Simulation summary

| Formula | Space group | Method | Result |
|---|---|---|---|
| Ra3EuTa2O9 | P-3m1 | r2SCAN meta-GGA | size of the spin moment per europium atom with spin-orbit interaction included 6.47 Bohr magnetons; net spin moment with SOC 6.95 μB per formula unit |
| monoclinic YCm₅N₆ | C2/m | r2SCAN meta-GGA | absolute local spin moment on curium including SOC 6.30 Bohr magnetons; net spin moment with SOC 34.07 μB per formula unit |
| GdBiO4 | C2/c | r2SCAN meta-GGA | size of the spin moment per gadolinium atom with spin-orbit interaction included 6.83 Bohr magnetons |
| Rb3La3PuO8 | R-3m | r2SCAN+U | size of the spin moment per plutonium atom with spin-orbit interaction included 3.39 Bohr magnetons; net spin moment with SOC 3.85 μB per formula unit |
| monoclinic Ag₂Na₂PuTe₄ | C2/m | r2SCAN+rVV10 | size of the spin moment per plutonium atom with spin-orbit interaction included 4.51 Bohr magnetons |
| hexagonal Al₂Hf₆Mn | P6̄2m | r2SCAN meta-GGA | size of the spin moment per manganese atom with spin-orbit interaction included 2.53 Bohr magnetons |
| tetragonal As₄MnPt₃Sr₂ | P4̄m2 | r2SCAN meta-GGA | size of the spin moment per manganese atom with spin-orbit interaction included 4.04 Bohr magnetons; net spin moment with SOC 4.29 μB per formula unit |
| triclinic NaTe₄TiV | P1 | r2SCAN+rVV10 | size of the spin moment per titanium atom with spin-orbit interaction included 0.27 Bohr magnetons; size of the spin moment per vanadium atom with spin-orbit interaction included 2.04 Bohr magnetons; net spin moment with SOC 2.29 μB per formula unit |
| K2MnI2Br4 | C2/m | r2SCAN+U+rVV10 | size of the spin moment per manganese atom with spin-orbit interaction included 3.81 Bohr magnetons; size of the spin moment per iodine atom with spin-orbit interaction included 0.16 Bohr magnetons; net spin moment with SOC 3.09 μB per formula unit |
| rhombohedral K₄PaPu₃Te₈ | R3̄m | r2SCAN+rVV10 | size of the spin moment per protactinium atom with spin-orbit interaction included 1.07 Bohr magnetons; size of the spin moment per plutonium atom with spin-orbit interaction included 4.97 Bohr magnetons; net spin moment with SOC 16.48 μB per formula unit |
| hexagonal CeH₂PbRh | P6₃/mmc | r2SCAN meta-GGA | size of the spin moment per cerium atom with spin-orbit interaction included 0.99 Bohr magnetons; net spin moment with SOC 1.24 μB per formula unit |
| monoclinic AgO₆PuSr₂ | C2/m | r2SCAN+U | size of the spin moment per plutonium atom with spin-orbit interaction included 1.22 Bohr magnetons |